We ran r2SCAN with HSE06 band edges on a N-on-O antisite in Zn4P6ON12 in I-43m, cubic (remark: further charges may be stable) and found that its photoluminescence linewidth at 300 K for recombination of a conduction-band electron with the defect in charge state 0 is 0.54 eV. We ran SevenNet-0 (machine-learned potential) on Na substituting for Ti in ilmenite-type ZnTiO3 in R-3 (1 in 8) and found that its substitution energy is 9.33 eV. We ran r2SCAN and r2SCAN+rVV10 on CdZnTe2 in P3m1, trigonal and found that its highest linear electro-optical (Pockels) coefficient is 5.74 pm/V, its maximum n³r is 123 pm/V and its highest n³r normalized by the relative permittivity in the field direction is 11.7 pm/V. We ran DFT (r2SCAN) on GaSbO4 in P21/c, monoclinic and found that its m*_DOS (electrons) is 0.26 m_e, its effective conduction band density of states (300 K) is 3.4e+18 cm⁻³, its ΔE to next CB is 3.94 eV, its effective mass of holes is 1.6 m_e, its hole DOS effective mass is 1.5 m_e and its effective DOS Nv (T = 300 K) is 4.8e+19 cm⁻³. We ran DFT (r2SCAN) on GaAl3N4 in Pm, monoclinic and found that its hole eff. mass (3° from a) is 1.4 m_e, its mh* along b is 1.7 m_e and its hole eff. mass (3° from ab-plane normal) is 3.2 m_e. When LaNiCu2 in P-1, triclinic is calculated with GAM (remark: doubtful: it includes the strain energy of another functional's geometry), the ΔHf is -0.04 eV/atom. We ran r2SCAN+rVV10 on Cs2BiSb in P212121, orthorhombic (temperature: 300) and found that its lattice contribution to the thermal conductivity at 300 K, maximized over direction (Boltzmann equation, r2SCAN functional) is 0.38 W/(m K), its average lattice thermal conductivity κL at 300 K without isotope scattering (Boltzmann transport equation, r2SCAN) is 0.28 W/(m K), its r2SCAN BTE 4ph share of heat-carrying phonon scattering at T = 300 K is 14.0 %, its phonon mean free path at which the normalized cumulative κL reaches 0.5 (BTE with r2SCAN, T = 300 K) is 8.0 nm, its κL along a at 300 K (BTE, r2SCAN) is 0.23 W/(m K) and its lattice thermal cond. κ_latt ∥ b (T = 300 K, r2SCAN, Boltzmann eq.) is 0.38 W/(m K). When Li4Al3Ge3O12Cl sodalite is calculated with DFT (r2SCAN), the m*_DOS (electrons) is 0.51 m_e, the effective conduction band density of states (300 K) is 9.1e+18 cm⁻³, the ΔE to next CB is 1.62 eV, the effective mass of holes is 28 m_e, the hole DOS effective mass is 38 m_e and the effective DOS Nv (T = 300 K) is 5.9e+21 cm⁻³.